DFT results

With r²SCAN+rVV10, we obtain for K5Rb3Cl8 (R-3m, #166) a hull distance of 6 meV/atom, an energy of cohesion of 3.38 eV/atom and a mass per unit volume of 2.38 g/cm³. With r²SCAN+rVV10, we obtain for Sr6SeS5 (C2/m, #12) a hull distance of 4 meV/atom, an energy of cohesion of 4.95 eV/atom and a mass per unit volume of 3.82 g/cm³. Calculations on CuMn2Ti3(PO4)6 (P1) with r²SCAN+U yield a hull distance of 28 meV/atom and a mass per unit volume of 3.32 g/cm³. Calculations on LaRhTeO6 (P-31c) with DFT-r2SCAN yield a hull distance of 0.0 meV/atom, an energy of cohesion of 5.10 eV/atom, a mass per unit volume of 6.26 g/cm³ and a formation energy per atom including spin-orbit coupling of -1.906 eV/atom. Calculations on CoTeBr (R3m, #160) with r²SCAN+rVV10 yield a hull distance of 114 meV/atom, an energy of cohesion of 3.29 eV/atom, a mass per unit volume of 6.32 g/cm³ and a formation energy per atom including spin-orbit coupling of -0.291 eV/atom. Calculations on GaYSr2Te5 (Cmc2_1, #36) with r²SCAN+rVV10 yield a hull distance of 9 meV/atom, an energy of cohesion of 4.12 eV/atom, a mass per unit volume of 5.44 g/cm³ and a formation energy per atom including spin-orbit coupling of -1.472 eV/atom. With r²SCAN+rVV10, we obtain for C24H32Br2N4O6 (P-1, #2) a hull distance of 177 meV/atom, an energy of cohesion of 4.68 eV/atom and a mass per unit volume of 1.69 g/cm³. With r²SCAN+rVV10, we obtain for RbLiHg2Br6 (P1) a hull distance of 66 meV/atom, an energy of cohesion of 2.30 eV/atom, a mass per unit volume of 4.94 g/cm³ and a formation energy per atom including spin-orbit coupling of -1.019 eV/atom.